Computed values

According to r²SCAN, Ca2Pt3Al9 (space group Cmcm) has a S_vib(50 K) of 24 J/(mol K), a S_vib(100 K) of 97 J/(mol K), a S_vib(200 K) of 251 J/(mol K), a S_vib(298 K) of 367 J/(mol K), a S_vib(600 K) of 596 J/(mol K) and a S_vib(1000 K) of 771 J/(mol K). According to r2SCAN+rVV10, monoclinic MnGeSe4 (space group P2/m) has a S_vib(50 K) of 22.2 J/(mol K), a S_vib(100 K) of 72.6 J/(mol K), a S_vib(200 K) of 154.2 J/(mol K), a S_vib(298 K) of 209.4 J/(mol K), a S_vib(600 K) of 310.8 J/(mol K) and a S_vib(1000 K) of 387.0 J/(mol K). At the r²SCAN level, orthorhombic Na2Ge2S5 (space group Cmcm) shows a S_vib(50 K) of 43.2 J/(mol K), a S_vib(100 K) of 111.6 J/(mol K), a S_vib(200 K) of 220.5 J/(mol K), a S_vib(298 K) of 297.9 J/(mol K), a S_vib(600 K) of 446.4 J/(mol K) and a S_vib(1000 K) of 558.9 J/(mol K). According to r²SCAN, pretulite (ScPO4) has a S_vib(50 K) of 1.8 J/(mol K), a S_vib(100 K) of 13.8 J/(mol K), a S_vib(200 K) of 49.2 J/(mol K), a S_vib(298 K) of 82.8 J/(mol K), a S_vib(600 K) of 162.6 J/(mol K) and a S_vib(1000 K) of 232.2 J/(mol K).